Simulation summary

rocksalt aluminium nitride (uniaxial strain ε = -3% along [110]) was studied in r2SCAN, where its mh* (harmonic average over directions) equals 0.582 m_0, its E(ε) − E(0) equals 15.01 meV/atom and its uniaxial stress (+ tensile, − compressive) equals -19.85 GPa.

Within LDA, monoclinic CH7N7O4 in Pc (-3% biaxial strain in (001), no Poisson relaxation) (remark: doubtful) is found to have a mh* (harmonic average over directions) of 3.689 m_0.

Within PBEsol+D3(BJ), trigonal Ca2CdO3 in P-3m1 (constrained to the Ca2MgO3 lattice) is found to have a mh* (harmonic average over directions) of 0.736 m_0.

cotunnite (PbCl2) in Pnma (+1.5% shear strain between [010] and [100]) was studied in PBEsol, where its mh* (harmonic average over directions) equals 1.625 m_0, its E(ε) − E(0) equals 0.399 meV/atom and its shear stress σs equals 0.333 GPa.

Within LAK, orthorhombic MgLa2O4 in Cmce (remark: doubtful) is found to have a mh* (harmonic average over directions) of 1.825 m_0.

Within r2SCAN+D3(BJ), C4H8N10O8 in P-1 (at 1.5 GPa) (remark: doubtful) is found to have a mh* (harmonic average over directions) of 4.523 m_0.

Within r2SCAN, MgTe in F-43m is found to have a mh* (harmonic average over directions) of 0.460 m_0 and a maximum zone-centre phonon frequency ω_max of the modelled cell of 284.6 cm⁻¹.

Within LAK, monoclinic dibarium silicate in P2_1/m ((100) plane strained biaxially by -3.6%) (remark: doubtful) is found to have a mh* (harmonic average over directions) of 7.767 m_0.

Within TM, trigonal CaBi2O6 in P-31m ((10-10) plane strained biaxially by -0.5%) is found to have a mh* (harmonic average over directions) of 3.678 m_0.

Within AM05, orthorhombic Be2Cd2STe3 in Pmm2 is found to have a mh* (harmonic average over directions) of 0.270 m_0.

orthorhombic HfSnO4 in Cmmm was studied in PBEsol, where its mh* (harmonic average over directions) equals 1.706 m_0, its Hill-averaged shear modulus GH equals 95.72 GPa, its E_VRH equals 248.6 GPa, its VRH Poisson's ratio equals 0.299, its longitudinal sound speed in the polycrystalline material equals 6.420 km/s and its polycrystalline shear wave velocity equals 3.441 km/s.

Within PBEsol, PbSb2O6 in P-31m (at 7.5 GPa) is found to have a mh* (harmonic average over directions) of 0.691 m_0.

tetragonal CsKSe in P4/nmm was studied in PBEsol, where its mh* (harmonic average over directions) equals 1.482 m_0, its Hill-averaged shear modulus GH equals 6.97 GPa, its E_VRH equals 18.25 GPa, its elastic constant C11 equals 26.60 GPa and its elastic constant C12 equals 6.03 GPa.

RbAgHgTe2 in I-4m2 was studied in mBEEF, where its mh* (harmonic average over directions) equals 0.984 m_0.

Within LDA, cubic KAg3HfTe4 in P-43m is found to have a mh* (harmonic average over directions) of 0.492 m_0.

Within r2SCAN, orthorhombic La4TeSe3Cl4 in Fmm2 (remark: doubtful) is found to have a mh* (harmonic average over directions) of 0.595 m_0.

Within r2SCAN, Ba4AsSbBr2 in P2/m (remark: doubtful) is found to have a mh* (harmonic average over directions) of 0.826 m_0.

Within r2SCAN+D3(BJ), tetragonal Ba2SeH2 in I4/mmm (remark: doubtful) is found to have a mh* (harmonic average over directions) of 2.043 m_0.

Tl2MnSiS4 in I-42m (on the lattice of Tl2MnSiSe4) was studied in HSE06 (remark: doubtful), where its mh* (harmonic average over directions) equals 1.210 m_0.

tetragonal YbH4As2 in I4_1/amd was studied in PBEsol (remark: 4f levels left out), where its mh* (harmonic average over directions) equals 0.499 m_0.

monoclinic lead(II) tellurite in P2_1/c was studied in mTASK, where its mh* (harmonic average over directions) equals 1.291 m_0.

tetragonal CsTl3Cd2Ti2O8 in P-4 was studied in r2SCAN, where its mh* (harmonic average over directions) equals 1.398 m_0 and its median optical transition energy E_med equals 6.572 eV.

Mg2Cd4S4TeSe in Cm was studied in r2SCAN, where its mh* (harmonic average over directions) equals 0.447 m_0.

HfTi2SiC4 in P3m1 was studied in PBEsol (remark: doubtful: two programs disagree under PBEsol), where its mh* (harmonic average over directions) equals 1.044 m_0.